Computed values

r²SCAN+rVV10 gives a BaSnO₃ (110)/ZrGeTe₄ (010) stack a work of separation of 0.47 J/m², a shortest nearest-neighbor distance across the interface of 2.43 angstrom and an interfacial dipole energy of 0.12 eV.
a dielectric-dependent hybrid+SOC gives YScO₃/Pb₀.₅Ba₀.₅TiO₃, (001) orientation, at the in-plane lattice constant of SrTiO₃ (remark: this method failed a lab check: barrier for electrons) a band offset CBM(Ba₀.₅Pb₀.₅TiO₃) − CBM(YScO₃) of -3.230 eV.
DFT (r2SCAN) predicts that Sc₆C₂O (C2/m) has a 450 nm reflectance of 30 %, a 550 nm reflectance of 32 %, a 633 nm reflectance of 43 % and a 650 nm reflectance of 45 %.
r²SCAN+rVV10 gives AgBi₂TeS₃ (R-3m) an elastic shear modulus of 12.3 GPa, a Young's modulus of elasticity of 34.3 GPa, a Poisson's ratio of 0.40, a ρ of 6.53 g/cm3, a bulk modulus under hydrostatic loading of 53.7 GPa and a universal elastic anisotropy (AU) of 1.2.